DFT results

According to r2SCAN with the gap of HSE06, with independent particles, La2Si3O9 (space group P63/m) has a film extinction coefficient at 193 nm of 0.03 and a 193 nm refractive index (RI) of the film of 1.98.
At the r2SCAN+D3(BJ) level, C₃FBrTe₃ (space group P2₁/c, no. 14) (at 4 GPa) shows an average volume per atom of 20.5 Å^3/atom.
According to r2SCAN shifted to the HSE06 gap, Sr₃Al₂O₅Cl₂ (space group P2₁2₁2₁, no. 19) has a long-wavelength limit of the optical refractive index n_∞ of 1.70, a high-frequency dielectric constant ε_∞ of 2.88, a 589 nm refractive index of 1.72, a zero-frequency electronic birefringence Δn(0) of 0.001, a birefringence at 589 nm of 0.001 and an Abbe number of 53.
According to r2SCAN, intermetallic LaAl₈ (space group I4/mmm, no. 139) has a V_zz(La) of -5.39 ×10²¹ V/m², a La-site field-gradient asymmetry parameter of 0.00, a magnitude of C_Q(La) of 26.9 MHz and a maximum lanthanum nuclear quadrupole resonance (NQR) frequency of 5.76 MHz.
According to r2SCAN, the (010) surface of ZnTaO3 (space group P-1) (ending in Ta over half a plane of O and Zn) has an isotropic surface stress f (tensile positive) of 2.8 N/m.
At the HSE06 level, Mg₂CdZnSe₄ (magnesium cadmium zinc selenide) (space group I-42m, no. 121) shows a theoretical lowest direct bandgap of 2.72 eV.
According to r2SCAN+U, Cu₃(PO₄)₂·H₂O (space group C2/c, no. 15) has a per-atom electron population of the occupied O(2p) states of 5.1 and an occupied O 2p band centre relative to the VBM of -3.32 eV.
According to r2SCAN, Sr₂Ir₄SnAs₃ (strontium iridium tin arsenide) (space group P-4m2, no. 115) has a width of the hyperbolic region of 0.00 eV and a mean ε2 over 800–2500 nm (interband only, no Drude term) of 34.
According to r2SCAN+U, CdCr2(P2O7)2 (space group P-1) has a formation energy relative to the convex hull of 0.0 meV per atom and a crystallographic density D_x of 3.86 g/cm^3.
At the r2SCAN level, Sr3W2O9 (space group C2/c) (at 300 K) shows a heat-carrier mean free path (median) of 2.2 nm, a median speed of heat-carrying phonons of 2.1 km/s and a median relaxation time of heat-carrying phonons of 1.6 ps.
At the HSE06 level, C23H28NO3P (space group P1) shows a theoretical band gap of 4.38 eV.
At the r2SCAN+rVV10 level, melt-quenched amorphous silicon aluminum germanium boron oxide (Si₀.₄Al₀.₂₅Ge₀.₂₂B₀.₁₃O₁.₈₁) (remark: a learned potential made the glass; the cells have voids) shows a P-wave velocity V_P of 5.20 km/s and a transverse sound velocity of 3.01 km/s.
At the r2SCAN+rVV10 level, bilayer NiTe shows a k_n of 106.3 GPa/nm, a k_s of 30.0 GPa/nm and a vertical distance between the layers' facing surface atoms of 2.972 Å.
At the r2SCAN+rVV10 level, CsNa₂CrS₄ (cesium sodium chromium sulfide) (space group I-42m, no. 121) shows a m_h* (ab plane) of 2.9 m_e.
According to r2SCAN+U, TlPbCeCl₆ (thallium lead cerium chloride) (space group P-31c, no. 163) has an average volume per atom of 35.2 Å^3/atom.
According to r2SCAN+U, sarcopside-type cobalt phosphate has a P–O nearest-neighbor distance of 1.53 Å and a Co–O nearest-neighbor distance of 2.02 Å.